Computed values

Crystal & Symmetry & Case & Theory & Remark & Result & experiment \\
\hline
La2YO3 & P-3m1 & - & r2SCAN & - & L* 88; a* value -9; b* value 24; colour coordinate C* (CIELAB) 26 & - \\
Al4 Ba2 Cu1 Pt1 & Amm2 & - & r2SCAN & - & real part of the dielectric constant at a wavelength of 633 nm -2.3; imaginary part of the relative permittivity at 633 nm 11 & - \\
TiAl2 & Cmmm & +2.25% biaxial strain in the (100) plane, other dimensions held & PET-OMat-S (machine-learned potential) & - & total energy per atom referenced to zero strain 11.66 meV atom⁻¹; half-trace of the in-plane stress tensor (compression negative) 4.942 GPa & - \\
O8 W2 Zr1 & P-3m1 & valence-band holes & r2SCAN + SOC & - & 600 K Seebeck coefficient when doped to 1e+18 carriers per cubic centimeter 848 uV/K; 600 K Seebeck coefficient when doped to 1e+19 carriers per cubic centimeter 650 uV/K; 600 K Seebeck coefficient when doped to 1e+20 carriers per cubic centimeter 452 uV/K; 600 K Seebeck coefficient when doped to 1e+21 carriers per cubic centimeter 254 uV/K & - \\
I4/mmm KAgO(211) on P-1 CaGe2O5(10-1) & - & - & r2SCAN+rVV10 & - & interfacial work of separation 0.88 J/m²; shortest interatomic distance across the interface 1.72 Å; interfacial dipole energy -3.76 eV & - \\
Cd1 N2 Si1 & I-42d & at a pressure of 6 GPa & HSE06 & - & computed energy band gap 3.26 eV & - \\
Mn2 P1 & P4/nmm & lattice fixed to that of Mn2As & SevenNet-l3i5 (machine-learned potential) & - & wavenumber of the lowest-lying optical phonon at the Brillouin zone centre (negative if imaginary) 49.82 cm⁻¹ & - \\
As2 Cu1 O6 & P-1 & lattice fixed to that of CuV2O6 & LC-ωPBE & - & computed energy band gap 8.26 eV & - \\
Ba1 O1 Sb2 Sr3 & I4mm & at 300 kelvin & r2SCAN+rVV10 & - & v_median of heat carriers along the axis of largest κ 1.7 km/s; median lifetime of phonons carrying heat along the best-conducting direction 10 ps & - \\
junction between NaNbO3 and La0.5Bi0.5Al0.5Lu0.5O3, strained to NaNbO3 (001) & - & - & a dielectric-dependent hybrid + SOC & - & ΔE_v (NaNbO3 relative to La0.5Bi0.5Al0.5Lu0.5O3) -0.890 eV; computed band gap of NaNbO3 3.531 eV; computed band gap of La0.5Bi0.5Al0.5Lu0.5O3 3.629 eV & - \\
F1 O2 Sb1 & Cc & substitutional Si on the Sb site (SiSb), equilibrated with the crystal's decomposition phases & r2SCAN with HSE06 band edges & - & formation energy (charge 0, Fermi level at VBM) 2.99 eV; formation energy (charge -1, Fermi level at VBM) 4.33 eV & - \\
Cd1 Cr1 O8 Pa2 & I-4 & - & r2SCAN & - & E_hull 75 meV atom⁻¹; atomization energy per atom 6.31 eV atom⁻¹; volumetric mass density 8.28 g/cm^3; ΔH_f (incl. SOC) -2.985 eV atom⁻¹ & - \\
In1 Y1 Zn2 & Pmma & - & r2SCAN & - & real part of the dielectric constant at a wavelength of 633 nm -2.8; imaginary part of the relative permittivity at 633 nm 27 & - \\
antiperovskite Ti3AlC & - & dilute Te dopant & r2SCAN & it replaces Al; with a chemical potential of -0.95 eV for the replaced atom & heat of solution ΔH_sol from the pure element 0.10 eV & - \\
Mo8 Ta1 & I4/mmm & - & r2SCAN & - & atomic volume 15.9 A^3/atom & - \\
Al2(PO4)(OH)3 & C2/m & electrons & HSE06 + SOC & - & 600 K Seebeck coefficient when doped to 1e+18 carriers per cubic centimeter -490 uV/K; 600 K Seebeck coefficient when doped to 1e+19 carriers per cubic centimeter -294 uV/K; 600 K Seebeck coefficient when doped to 1e+20 carriers per cubic centimeter -121 uV/K & - \\
Ag1 As2 (001) & P21/c & 15.4-Å-thick slab & r2SCAN & - & computed smallest direct gap 0.435 eV & - \\
Al1 Ni4 Si1 & C2/m & - & r2SCAN & - & real part of the dielectric constant at a wavelength of 633 nm -5.3; imaginary part of the relative permittivity at 633 nm 11 & - \\
InSn3Sb & C2/m & (40-1) surface & r2SCAN+rVV10 & - & γ_surf 0.68 J/m² & - \\
Be2 Ge1 P4 Ti1 & I-4 & - & GAM & - & m_e* 0.54 mₑ & - \\
F5 Na4 O2 & C2/m & - & HSE06 & - & max abs(m) in O atomic spheres 0.28 μ_B & - \\
Mg1 Mo1 O6 Te1 & P21212 & substitutional N on the O site (NO), 4c site (0.23, 0.17, 0.21) & r2SCAN+rVV10 with HSE06 band edges & further charges may be stable & 300 K emission peak width (FWHM) for capture of a CBM electron by the 0 charge state 0.59 eV & - \\
Fe1 Nb2 Pd1 Sn2 & I-42d & - & r2SCAN + SOC & The undoped crystal's own electrons and holes change the coefficient by 10 μV/K or more up to 10¹⁹ per cm³ at 600 K and up to 10²⁰ at 900 K, and the second set's often at heavier doping and lower temperature too. Those values, of which some even have their sign reversed, hang on the gap, and on giving electrons and holes the same relaxation time. HSE06 gives these bands a gap of 0.81 eV & intrinsic Seebeck coefficient at 600 K with DOS scattering -380 uV/K; intrinsic Seebeck coefficient at 900 K with DOS scattering -252 uV/K & - \\
tetragonal scheelite BiVO4 & - & ε_biax = +1.6% in the (001) plane & HSE06 & - & a 5.191 Å; cell length c 11.44 Å; volumetric mass density 6.981 g/cm^3; mean distance to the closest neighbouring atom 1.839 Å; minimum distance from O to its nearest neighbors 1.715 Å; largest O–ligand distance in the first coordination shell 1.715 Å & unstrained BiVO4 (pucherite, Pbcn): density 6.69 g/cm³; unstrained BiVO4 (tetragonal scheelite type, I41/a): a = 5.147, c = 11.722 Å \\